Calculated properties

Formula & Space group & Theory & Remark & Result \\
\hline
Li$_2$MnS$_2$ & Fdd2 & DFT (r2SCAN) & - & cell volume (Z = 8) 729.6 Å³ \\
Mg2CuZnO4 & Pmm2 & r2SCAN+rVV10 & - & unit cell volume 85.86 Å³; number of atoms in the cell 8 \\
Cs$_2$AuP & Cmcm & DFT (r2SCAN) & - & unit cell volume (Z = 4) 562.6 Å³ \\
Ga$_2$AlNAs$_2$ & Imm2 & PET-OMat-S (machine-learned potential) & - & unit-cell volume (12 atoms) 224.2 Å³; volume per atom 18.69 Å³ \\
Zr$_3$Ir$_5$B$_2$ & P4/mbm & DFT (PBE) & - & cell volume 296.4 Å³; number of atoms in the cell 20 \\
NiSnP$_2$O$_8$ & C2/m & DFT (PBE) & - & unit cell volume (24 atoms) 279.0 Å³ \\
zirconium trisulfide & Cmcm & GFN1-xTB (tight binding) & doubtful: it relaxed to a cell whose proportions differ from the given one's by over 8% & unit cell volume 305.6 Å³; number of atoms in the cell 16 \\
antifluorite lithium selenide & - & DFT (r2SCAN) & - & volume of the conventional unit cell (Z = 4) 214.9 Å³ \\